crystal, symmetry, functional, result
K2CeUO6, "Fm-3m, #225", r2SCAN shifted to the HSE06 gap + spin-orbit coupling, direct optical absorption onset E_onset at 10 μm⁻¹ 4.07 eV; direct contribution to the absorption coefficient at 589 nm 0.00 per μm; theoretical maximum power conversion efficiency of a 0.5 μm thick solar cell from direct absorption 0.6 %
Cs2PoCl6, "Fm-3m, #225", r2SCAN shifted to the HSE06 gap + spin-orbit coupling, direct optical absorption onset E_onset at 10 μm⁻¹ 3.33 eV; direct contribution to the absorption coefficient at 589 nm 0.00 per μm; theoretical maximum power conversion efficiency of a 0.5 μm thick solar cell from direct absorption 1.9 %
CaMoO3, "P-1, #2", r2SCAN+U shifted to the HSE06 gap, direct optical absorption onset E_onset at 10 μm⁻¹ 1.70 eV; theoretical maximum power conversion efficiency of a 0.5 μm thick solar cell from direct absorption 29.2 %
C12H12FeO6, P21/c, r2SCAN+rVV10 shifted to the HSE06 gap, direct optical absorption onset E_onset at 10 μm⁻¹ 1.28 eV
Cs6CdCl8, "Fm-3m, #225", r2SCAN+rVV10 shifted to the HSE06 gap, direct optical absorption onset E_onset at 10 μm⁻¹ 6.21 eV; direct contribution to the absorption coefficient at 589 nm 0.00 per μm; theoretical maximum power conversion efficiency of a 0.5 μm thick solar cell from direct absorption 0.0 %
NaBa2AmO6, "Fm-3m, #225", r2SCAN shifted to the HSE06 gap + spin-orbit coupling, direct optical absorption onset E_onset at 10 μm⁻¹ 4.63 eV; direct contribution to the absorption coefficient at 589 nm 0.00 per μm; theoretical maximum power conversion efficiency of a 0.5 μm thick solar cell from direct absorption 0.1 %